r²SCAN predicts that MgAgAs-type LuAuSn has a volume of the unit cell of 289.0 Å³ and a number of formula units Z of 4.
r2SCAN+rVV10 gives C14H12Br2N2Pb [C2/c] a volume of the unit cell (124 atoms) of 1476 Å³.
r²SCAN gives B6 Mg1 Ni2 Sm4 [R-3m] a volume of the unit cell (hexagonal axes, Z = 3) of 591.6 Å³.
r²SCAN gives Al1 La1 Pd2 [R-3m] a volume of the unit cell (hexagonal axes) of 250.7 Å³ and a number of formula units Z of 3.
r²SCAN gives Pd1 Pt1 Si1 [P4/nmm] a volume of the unit cell (6 atoms) of 90.31 Å³.
r2SCAN+rVV10 predicts that KMo4S8 [P-1] has a volume of the unit cell of 290.4 Å³ and a number of atoms in the cell of 13.
GGA-PBEsol gives Hg1 S2 Se2 Zn3 [Pmm2] a volume of the unit cell (8 atoms) of 178.0 Å³.
GGA-PBEsol gives Rb2FeBr5 [I4mm] (remark: not the ground state) a volume of the unit cell of 560.0 Å³ and a number of atoms in the cell of 16.
PET-MAD-S 1.6+D3(BJ) (machine-learned potential) predicts that Sr3Ga2O6 [I4/mmm] has a volume of the unit cell (Z = 2) of 296.2 Å³ and a volume per atom of 13.47 Å³.
r2SCAN+rVV10 gives CuPuGeTe3 [P21/m] a volume of the unit cell (12 atoms) of 327.4 Å³ and a volume per atom of 27.28 Å³.
PET-OMat-S (machine-learned potential) predicts that K4 Ni1 Pt1 [R-3m] has a volume of the unit cell (hexagonal axes, 18 atoms) of 691.4 Å³.
r²SCAN gives Ba2 Cr1 Mg1 O6 [Fm-3m] a volume of the unit cell of 499.4 Å³ and a number of formula units Z of 4.